First-principles data

r2SCAN predicts that ordered Ba₀.₅Ca₀.₅PdAs (space group P3̄m1, no. 164) has a G of 29.4 GPa, an elastic modulus (E) of 77.4 GPa, a negative ratio of transverse to axial strain of 0.32, a ρ_calc of 6.31 g/cm^3, a bulk modulus of 65.9 GPa and a universal elastic anisotropy (AU) of 0.53.
r2SCAN+rVV10 predicts that C7H19CoN12 (space group P-1) has a computed E_gap of 2.09 eV.